Simulation summary

At the r²SCAN level, β-Ga2O3(100) covered by osmium dioxide shows an interface energy of 0.69 J/m². At the r²SCAN level, c-BN(110) covered by Hf3Rh5 shows an interface energy of 3.60 J/m². According to r²SCAN, InGaP2(001) covered by NbRh has an interface energy of 0.02 J/m². According to r²SCAN, Cd2SeTe(110) covered by lutetium diboride has an interface energy of 0.43 J/m². At the r²SCAN level, beryllium telluride (110) covered by PtSn shows an interface energy of 0.97 J/m². At the r²SCAN level, AlGaAs2(110) covered by sodium shows an interface energy of -0.523 J/m². According to r²SCAN, cadmium sulfide (0001) covered by HfIr3 has an interface energy of 1.19 J/m². According to r²SCAN, silicon(001) covered by ScRh has an interface energy of 0.39 J/m². According to r²SCAN, AlGaN2(000-1) covered by dicopper antimonide has an interface energy of 1.82 J/m².